First-principles data

[MACE-MPA-0 (machine-learned potential)] HfWO5 (#107): unit cell volume (14 atoms) = 279.5 Å³